First-principles data

HSE gives a C<sub>O</sub> center in Te<sub>4</sub>O<sub>9</sub> [R-3] (site 18f at 0.03 0.77 0.55) a (4+/3+) CTL above the VBM of 1.91 eV, a (4+/3+) CTL below the CBM of 1.67 eV, a (3+/2+) CTL above the VBM of 2.27 eV, a (3+/2+) CTL below the CBM of 1.31 eV, a (2+/+) CTL above the VBM of 2.35 eV and a (2+/+) CTL below the CBM of 1.22 eV. r²SCAN+rVV10 gives Ca3LaY2Te6 [C2/m] a lanthanum 5d occupation number per atom of 2.3, a lanthanum 4f occupation number per atom of 0.2, an occupied La 4f band centre relative to E<sub>F</sub> of -2.58 eV, an yttrium 4d occupation number per atom of 2.2, a tellurium 5s occupation number per atom of 1.7 and an occupied Te 5s band centre relative to E<sub>F</sub> of -12.52 eV.